Within r²SCAN+rVV10, half-Heusler ZrPdPb (space group F-43m) is found to have a unit-cell volume (12 atoms) of 263.9 Å³.
TiGe3N5 (space group P21/m) was studied in r²SCAN, where its cell volume V equals 469.1 Å³, its number of atoms in the cell equals 36 and its volume per atom equals 13.03 Å³.
AuCdMgI5 (space group C2/m, monoclinic) was studied in r²SCANh, where its cell volume V (Z = 4) equals 1225 Å³ and its volume per atom equals 38.28 Å³.
GaIn3O6 (space group R32, rhombohedral) was studied in SevenNet-0+D3(BJ) (machine-learned potential), where its volume of the conventional unit cell (hexagonal axes, 60 atoms) equals 734.9 Å³.
Zr2CSb (space group P63/mmc, hexagonal) was studied in HSE, where its unit cell volume equals 142.0 Å³, its number of formula units Z equals 2 and its volume per atom equals 17.74 Å³.
Nb3Mo (space group C2/m) was studied in SOGGA, where its volume of the conventional unit cell equals 134.1 Å³ and its number of formula units Z equals 2.
Within r²SCAN+D3(BJ), Lu2HfZrN2O4 (space group C2) is found to have a unit cell volume (20 atoms) of 255.5 Å³ and a volume per atom of 12.78 Å³.
Within GGA-PBE, NiTi2Si6 (space group Immm, orthorhombic) is found to have a cell volume V (18 atoms) of 277.7 Å³ and a volume per atom of 15.43 Å³.
Within OFR2, InCdTi10 (space group C2/m, monoclinic) is found to have a unit cell volume (24 atoms) of 417.7 Å³.
HfSrC4 (space group C2/m, monoclinic) was studied in PET-OMat-S (machine-learned potential), where its unit cell volume equals 166.9 Å³ and its number of formula units Z equals 2.
Within PET-MAD-S 1.6 (machine-learned potential), LiNaFr2Se2 (space group P-4m2, tetragonal) is found to have a conventional cell volume (6 atoms) of 196.2 Å³ and a volume per atom of 32.70 Å³.
Within GGA-PBE, Pt2CuAl5 (space group Pm) is found to have a unit-cell volume (8 atoms) of 120.6 Å³.
Within r²SCAN, Li6Mg3Tl (space group P21/m) is found to have a cell volume of 395.4 Å³, a number of atoms in the cell of 20 and a volume per atom of 19.77 Å³.
Within GGA-PBE, Tc2Sm (space group P63/mmc, hexagonal) is found to have a unit-cell volume (12 atoms) of 228.2 Å³.
InNaSi (space group P4/nmm, tetragonal) was studied in GGA-PBEsol, where its volume of the conventional unit cell equals 145.2 Å³ and its number of formula units Z equals 2.
Within OFR2, SnHgAgCuTe4 (space group C2, monoclinic) is found to have a unit cell volume of 499.5 Å³ and a number of atoms in the cell of 16.
Within r²SCAN+D4, HfTiCl4 (space group Cm) is found to have a cell volume of 244.3 Å³, a number of formula units Z of 2 and a volume per atom of 20.36 Å³.
Within r²SCAN+rVV10, AgC2N3 (space group P3121, trigonal) is found to have a volume of the unit cell of 240.3 Å³ and a number of formula units Z of 3.
Ta6W2SeSTe14 (space group Pm) was studied in r²SCAN+rVV10, where its conventional cell volume equals 627.8 Å³ and its number of formula units Z equals 1.
Within r²SCAN, Cu2Hf (space group I4/mmm, tetragonal) is found to have a cell volume V (Z = 2) of 88.68 Å³ and a volume per atom of 14.78 Å³.
AlZnCa3 (space group Cmcm, orthorhombic) was studied in vdW-DF-cx, where its cell volume equals 587.0 Å³, its number of atoms in the cell equals 20 and its volume per atom equals 29.35 Å³.
In2TeSe (space group R3m, rhombohedral) was studied in PBE+D3(BJ), where its unit cell volume (hexagonal axes) equals 381.2 Å³, its number of formula units Z equals 3 and its volume per atom equals 31.77 Å³.
Au2Mg (space group I4/mmm, tetragonal) was studied in r²SCAN, where its volume of the unit cell equals 105.5 Å³ and its number of formula units Z equals 2.
Within r²SCAN+U, CuAg3O6 (space group P1, triclinic) is found to have a conventional cell volume (10 atoms) of 118.6 Å³.